{"formula": "rhombohedral TaNbC2", "sg": "R-3m, no. 166", "xc": "optB88-vdW", "unit-cell volume (hexagonal axes, 12 atoms) [Å³]": 134.5}
{"formula": "hexagonal Al5Mn", "sg": "P-62m, no. 189", "xc": "r2SCAN meta-GGA", "unit-cell volume [Å³]": 89.28, "number of formula units Z": 1}
{"formula": "tetragonal TaAlPb2O6", "sg": "P4/mmm, no. 123", "xc": "rev-vdW-DF2", "unit-cell volume (10 atoms) [Å³]": 123.6}
{"formula": "tetragonal CoSb2O6 (cobalt antimonate)", "sg": "P42/mnm, no. 136", "xc": "rVV10", "unit-cell volume (Z = 2) [Å³]": 214.4}
{"formula": "HfGe", "sg": "Fm-3m", "xc": "MACE-MPA-0 (machine-learned potential)", "unit-cell volume (8 atoms) [Å³]": 159.0}
{"formula": "monoclinic Al4N3P", "sg": "Cm, no. 8", "xc": "PET-OMat-S (machine-learned potential)", "unit-cell volume [Å³]": 205.5, "number of atoms in the cell": 16}
{"formula": "hexagonal PbCaLi", "sg": "P-6m2, no. 187", "xc": "r2SCAN meta-GGA", "unit-cell volume [Å³]": 232.2, "number of atoms in the cell": 9}
{"formula": "orthorhombic Ca6As2Cl3Br3", "sg": "Pmmm, no. 47", "xc": "GGA-PBEsol", "unit-cell volume (14 atoms) [Å³]": 386.3}